Computed values

According to r2SCAN+D3(BJ)+SOC, the (10-11) face of magnesium yttrium arsenide (Mg2YAs2) in P-3m1, trigonal (13.1 Å thin film) has a workfunction of 2.35 eV.